First-principles data

Calculations on monoclinic KCrMoF7 (P21/m, No. 11) with PBE yield a unit cell volume (20 atoms) of 412.8 Å³.
Calculations on orthorhombic Rb2B9C2N7 (Amm2, No. 38) with r²SCAN yield a unit cell volume (Z = 2) of 576.4 Å³.
Calculations on Zr4NiCu (I422) with PBEsol yield a unit cell volume of 215.9 Å³ and a number of atoms in the cell of 12.
With r²SCAN, we obtain for orthorhombic WMoC2 (Amm2, No. 38) a unit cell volume (16 atoms) of 166.1 Å³.
Calculations on cubic Y6SnSiC2 (Fm-3m, No. 225) with r²SCAN yield a unit cell volume (40 atoms) of 909.3 Å³ and a volume per atom of 22.73 Å³.
With LDA, we obtain for rhombohedral Ti2Mo5S13 (R3, No. 146) a unit cell volume (hexagonal axes, 120 atoms) of 1980 Å³.
Calculations on rhombohedral Cd3Mg5Te8 (R3m, No. 160) with r²SCAN yield a unit cell volume (hexagonal axes) of 1646 Å³ and a number of formula units Z of 3.
With r²SCAN, we obtain for Ta2MoAsP2 (Amm2) a unit cell volume (Z = 2) of 190.5 Å³.
Calculations on monoclinic Sc3AsS2 (C2/m, No. 12) with PBEsol yield a unit cell volume of 215.8 Å³ and a number of formula units Z of 2.
With PBEsol, we obtain for Ce2YLuO6 (P3m1) a unit cell volume (Z = 1) of 138.3 Å³ and a volume per atom of 13.83 Å³.
Calculations on tetragonal Sn5Sb4As (I4/mmm, No. 139) with r2SCAN+rVV10 yield a unit cell volume of 550.0 Å³ and a number of formula units Z of 2.
Calculations on cubic ZnS with LDA yield a unit cell volume (Z = 4) of 149.7 Å³.
Calculations on orthorhombic Zr3Ni4Ge2Si2 (Immm, No. 71) with PET-OMat-S (machine-learned potential) yield a unit cell volume (22 atoms) of 324.5 Å³.
With PBE, we obtain for orthorhombic Rb2NiP2 (Cmcm, No. 63) a unit cell volume (20 atoms) of 550.0 Å³ and a volume per atom of 27.50 Å³.
With PBEsol, we obtain for hexagonal Pd8Ge3Si (P-6m2, No. 187) a unit cell volume (12 atoms) of 173.4 Å³.
Calculations on Cs3GaF6 (R-3) with PET-MAD-S 1.6 (machine-learned potential) yield a unit cell volume (hexagonal axes, Z = 3) of 619.9 Å³.
With r²SCAN, we obtain for cubic Mg6ZrO8 (Fm-3m, No. 225) a unit cell volume (60 atoms) of 631.1 Å³ and a volume per atom of 10.52 Å³.
Calculations on tetragonal BeOsSn (I4mm, No. 107) with PBEsol yield a unit cell volume (6 atoms) of 85.50 Å³.
Calculations on rhombohedral CsRb3Cr3VCl12 (R-3, No. 148) with r2SCAN+rVV10 yield a unit cell volume (hexagonal axes) of 1474 Å³ and a number of formula units Z of 3.
With r2SCAN+rVV10, we obtain for orthorhombic NaV2O5 (Pmmn, No. 59) a unit cell volume of 188.0 Å³, a number of atoms in the cell of 16 and a volume per atom of 11.75 Å³.
With LDA, we obtain for CsRbW4O12 (F-43m) a unit cell volume of 1068 Å³, a number of formula units Z of 4 and a volume per atom of 14.84 Å³.
With SevenNet-l3i5 (machine-learned potential), we obtain for tetragonal ThRhAs (P-42m, No. 111) a unit cell volume of 281.2 Å³ and a number of atoms in the cell of 12.
Calculations on Ni2N (P42/mnm) with PET-OMat-S (machine-learned potential) yield a unit cell volume of 58.84 Å³ and a number of formula units Z of 2.
Calculations on cuprite Cu2O with rigid-ion Morse (force field) yield a unit cell volume (6 atoms) of 77.88 Å³ and a volume per atom of 12.98 Å³.
Calculations on trigonal Ga5AlSb6 (P31m, No. 157) with r²SCAN yield a unit cell volume of 347.1 Å³, a number of formula units Z of 1 and a volume per atom of 28.93 Å³.
Calculations on Hf7TiSn4 (C2/m) with r²SCAN yield a unit cell volume of 502.5 Å³, a number of atoms in the cell of 24 and a volume per atom of 20.94 Å³.
Calculations on ZrAuAl (Amm2) with HSEsol yield a unit cell volume of 108.0 Å³ and a number of atoms in the cell of 6.
Calculations on GaAl2P3 (Cmc21) with SevenNet-l3i5 (machine-learned potential) yield a unit cell volume of 500.1 Å³ and a number of atoms in the cell of 24.
With r²SCAN, we obtain for rhombohedral PdPt2In4 (R-3m, No. 166) a unit cell volume (hexagonal axes) of 444.1 Å³ and a number of atoms in the cell of 21.
With PBE, we obtain for LiNbO3-type LiTaO3 a unit cell volume (hexagonal axes) of 324.7 Å³ and a number of formula units Z of 6.
Calculations on tetragonal TaRu3In2 (P4/mmm, No. 123) with r2SCAN+SOC yield a unit cell volume of 96.99 Å³, a number of formula units Z of 1 and a volume per atom of 16.16 Å³.
With PBEsol, we obtain for Mo2Rh (Fm-3m) a unit cell volume (12 atoms) of 207.3 Å³.